Simulation summary

## ZrMo2O8 in C2/c, -0.8% uniaxial strain along [010]
HSE results
computed band gap Eg: 4.4 eV

## Nd3AlO6 in Cmc2_1
HSE06+D3 results
remark: 4f levels left out
computed band gap Eg: 5.8 eV

## Nb3CuAu2Zn6 in Cmmm, uniaxial strain ε = -2.4% along [010]
GGA-PBEsol results
computed band gap Eg: 0.0 eV

## Co2PtPd in P4/mmm, +0.5% uniaxial strain along [001]
HSE results
computed band gap Eg: 0.0 eV

## Na2InVBr6 in P1
HSE results
computed band gap Eg: 1.4 eV

## Sc2MnAuC in P4/mmm, pressurized to 4 GPa
r²SCAN results
remark: not the ground state
computed band gap Eg: 0.0 eV

## GeTeF6 in R-3, pressurized to 15 GPa
GGA-PBEsol results
computed band gap Eg: 2.2 eV

## In7Sb2 in P-31m
HSE results
computed band gap Eg: 0.0 eV

## LiNaGa2S4 in I-4
PBE0 results
computed band gap Eg: 4.7 eV

## TlSnVBr6 in P312
HSE results
computed band gap Eg: 0.9 eV

## Ba6CoNi2Ge3 in Cm
HSEsol results
computed band gap Eg: 0.0 eV

## MoCrB in Pmma
r²SCAN results
computed band gap Eg: 0.0 eV